Crystal; Symmetry; Method; Spin magnetisation [T]
cubic AlFeCrTi; F-43m, No. 216; r2SCAN with spin–orbit coupling; 0.66
MnPd7Bi2As2; I4/mmm; r2SCAN with spin–orbit coupling; 0.22
orthorhombic Cs3VCl6·4H2O; Immm, No. 71; r2SCAN with spin–orbit coupling; 0.05
triclinic VInLi2F6; P1, No. 1; r2SCAN with spin–orbit coupling; 0.17
CoNi2Ir; P2/m; r2SCAN with spin–orbit coupling; 0.96
orthorhombic Li5VO9P2; Ibam, No. 72; r2SCAN with spin–orbit coupling; 0.14
rhombohedral PtNi8Sc3; R3m, No. 160; r2SCAN with spin–orbit coupling; 0.12
cubic PdNi3O; Pm-3m, No. 221; r2SCAN with spin–orbit coupling; 0.41
rhombohedral Ru4V3Ge; R-3m, No. 166; r2SCAN with spin–orbit coupling; 0.21
orthorhombic FeMnB; Pnma, No. 62; r2SCAN with spin–orbit coupling; 1.88
Sc12Fe6Bi; Im-3; r2SCAN with spin–orbit coupling; 0.22
monoclinic Ga3Co7; C2/m, No. 12; r2SCAN with spin–orbit coupling; 1.09